First-principles data

r2SCAN+rVV10 run on Tl2PuSbSe4 in P2/m, 121Sb Mössbauer spectrum finished: isomer shift against InSb (Sb) = -7.81 mm/s, quadrupole coupling (Sb) = 1.55 mm/s, field gradient Vzz (Sb) = -3.53 ×10²¹ V/m², field gradient's asymmetry (Sb) = 0.94
r2SCAN+rVV10 run on SbF5 in I4/m, 121Sb Mössbauer spectrum finished: isomer shift against InSb (Sb) = 9.10 mm/s, quadrupole coupling (Sb) = -15.27 mm/s, field gradient Vzz (Sb) = 34.8 ×10²¹ V/m², field gradient's asymmetry (Sb) = 0.00
r2SCAN+rVV10 run on RbK2InSb2 in Ibam, 121Sb Mössbauer spectrum finished: isomer shift against InSb (Sb) = 0.42 mm/s, quadrupole coupling (Sb) = 10.47 mm/s, field gradient Vzz (Sb) = -23.9 ×10²¹ V/m², field gradient's asymmetry (Sb) = 0.28
r2SCAN+rVV10 run on La3SbTe2 in P-3m1, 121Sb Mössbauer spectrum finished: isomer shift against InSb (Sb) = 1.21 mm/s, quadrupole coupling (Sb) = -0.69 mm/s, field gradient Vzz (Sb) = 1.58 ×10²¹ V/m², field gradient's asymmetry (Sb) = 0.00
r2SCAN meta-GGA run on Pd8SnSb2 in Cm, 121Sb Mössbauer spectrum finished: isomer shift against InSb (Sb) = 1.83 mm/s, quadrupole coupling (Sb) = 3.52 mm/s, field gradient Vzz (Sb) = -8.03 ×10²¹ V/m², field gradient's asymmetry (Sb) = 0.82
r2SCAN+rVV10 run on Sb1 Te1 U1 in P4/nmm, 121Sb nuclear gamma resonance (NGR) spectrum finished: isomer shift against InSb (Sb) = -0.78 mm/s, quadrupole coupling (Sb) = 17.43 mm/s, field gradient Vzz (Sb) = -39.8 ×10²¹ V/m², field gradient's asymmetry (Sb) = 0.00
r2SCAN meta-GGA run on Rh1 Sb1 Tb1 in Pnma, 121Sb nuclear gamma resonance (NGR) spectrum finished: isomer shift against InSb (Sb) = 2.30 mm/s, quadrupole coupling (Sb) = -3.50 mm/s, field gradient Vzz (Sb) = 7.98 ×10²¹ V/m², field gradient's asymmetry (Sb) = 0.12